{"formula": "Hf2NiGeSi", "sg": "C2/m", "xc": "r2SCAN", "main component V_zz of the EFG tensor at Ni [×10²¹ V/m²]": 2.32, "electric field gradient asymmetry η at the nickel nucleus": 0.34, "size of the Ni NMR quadrupolar coupling C_Q [MHz]": 9.07, "position of the highest-frequency peak in the nickel NQR spectrum [MHz]": 4.62, "main component V_zz of the EFG tensor at Ge [×10²¹ V/m²]": 7.89, "electric field gradient asymmetry η at the germanium nucleus": 0.26}
{"formula": "Bi2AsS", "sg": "R-3m, rhombohedral", "xc": "r²SCAN+rVV10", "main component V_zz of the EFG tensor at Bi [×10²¹ V/m²]": 13.1, "electric field gradient asymmetry η at the bismuth nucleus": 0.00, "size of the Bi NMR quadrupolar coupling C_Q [MHz]": 134, "position of the highest-frequency peak in the bismuth NQR spectrum [MHz]": 22.3, "main component V_zz of the EFG tensor at As [×10²¹ V/m²]": 5.60, "electric field gradient asymmetry η at the arsenic nucleus": 0.00}
{"formula": "ZrTi2Ni9", "sg": "R-3m, rhombohedral", "xc": "r2SCAN", "main component V_zz of the EFG tensor at Zr [×10²¹ V/m²]": -3.48, "electric field gradient asymmetry η at the zirconium nucleus": 0.00, "size of the Zr NMR quadrupolar coupling C_Q [MHz]": 14.8, "position of the highest-frequency peak in the zirconium NQR spectrum [MHz]": 4.44, "main component V_zz of the EFG tensor at Ti [×10²¹ V/m²]": -1.00, "electric field gradient asymmetry η at the titanium nucleus": 0.00}
{"formula": "YRuSi", "sg": "Pnma", "xc": "r2SCAN", "main component V_zz of the EFG tensor at Y [×10²¹ V/m²]": 3.63, "electric field gradient asymmetry η at the yttrium nucleus": 0.65, "main component V_zz of the EFG tensor at Ru [×10²¹ V/m²]": 6.23, "electric field gradient asymmetry η at the ruthenium nucleus": 0.21, "size of the Ru NMR quadrupolar coupling C_Q [MHz]": 69.3, "position of the highest-frequency peak in the ruthenium NQR spectrum [MHz]": 20.6}